Al2Zn2O5 [P63/mmc] was studied in PBEsol, where its unit cell volume equals 184.0 Å³ and its number of atoms in the cell equals 18.
MoWAsP [Pmm2] was studied in PET-OMat-S (machine-learned potential), where its unit cell volume equals 247.2 Å³ and its number of atoms in the cell equals 16.
beta-disodium disulfide was studied in LDA, where its unit cell volume equals 162.9 Å³ and its number of atoms in the cell equals 8.
Within r2SCAN, Ti4SiC3 [Pm-3m] is found to have a unit cell volume of 93.36 Å³, a number of atoms in the cell of 8 and a volume per atom of 11.67 Å³.
Within RPBE, AuHf [P4/nmm] is found to have a unit cell volume (Z = 2) of 80.52 Å³.
Within GFN1-xTB (tight binding), CuAu-ordered Ga2PAs is found to have a unit cell volume of 92.76 Å³, a number of formula units Z of 1 and a volume per atom of 23.19 Å³.
AlBi3Sb2O11 [Pc] was studied in r2SCAN, where its unit cell volume (68 atoms) equals 848.0 Å³.
Co2Fe2Mn [Fmmm] was studied in PBEsol, where its unit cell volume equals 214.2 Å³ and its number of formula units Z equals 4.
Within r2SCAN, InPdTiLi [F-43m] is found to have a unit cell volume of 253.8 Å³ and a number of atoms in the cell of 16.
Within PBEsol, strontium aluminum tantalate [P4/mmm] is found to have a unit cell volume (10 atoms) of 120.1 Å³ and a volume per atom of 12.01 Å³.
Within TM, NbTi7C4 [R3m] is found to have a unit cell volume (hexagonal axes, Z = 3) of 479.0 Å³.
Sn2PbRb2S4 [C2/m] was studied in r2SCAN+rVV10, where its unit cell volume (18 atoms) equals 526.9 Å³ and its volume per atom equals 29.27 Å³.
RuN3O3Cl [P63mc] was studied in r2SCAN+D3(BJ), where its unit cell volume equals 276.7 Å³ and its number of atoms in the cell equals 16.
Within PBEsol, BiScSe3 [P21/m] is found to have a unit cell volume (10 atoms) of 270.4 Å³.
NiCoMn [P3m1] was studied in MEAM (force field), where its unit cell volume (3 atoms) equals 34.16 Å³.
Within PET-MAD-S 1.6 (machine-learned potential), In5AgS8 [P-42m] is found to have a unit cell volume (Z = 1) of 361.3 Å³ and a volume per atom of 25.81 Å³.